| formula | space group | method | result |
|---|---|---|---|
| Hf4MoN3 | P63/mmc | MACE-MPA-0 (machine-learned potential) | unit cell volume (Z = 2) 216.6 Å³ |
| Pb2Ga2S5 | Pbca | r2SCAN+rVV10 | unit cell volume 1652 Å³; number of atoms in the cell 72 |